crystal; symmetry; system; method; remark; result
Sr4GaTaO8; Cmmm, #65; electron transport; HSE06 with spin–orbit coupling; -; "(S²σ/τ)_max at room temperature 6.6 ×10¹⁰ W/(m K² s); (S²σ/τ)_max at T = 600 K 19 ×10¹⁰ W/(m K² s); (S²σ/τ)_max at T = 900 K 29 ×10¹⁰ W/(m K² s)"
Sr3CaAs2N; Immm; -; r2SCAN+rVV10; -; resistivity–mean free path product along the worst axis 124 ×10⁻¹⁶ Ω m²
W2Ir3B5; Imm2, #44; -; r2SCAN; -; "W 5d partial density of states at the Fermi level per eV per W atom 0.44; Ir 5d partial density of states at the Fermi level per eV per Ir atom 0.42; B 2p partial density of states at the Fermi level per eV per B atom 0.076"
Fe5Co3PtNi; P4mm, #99; -; EAM (force field); doubtful: it relaxed to a cell whose proportions differ from the given one's by over 8%; lowest optical-branch frequency at the BZ center (negative for an imaginary mode) 73.78 1/cm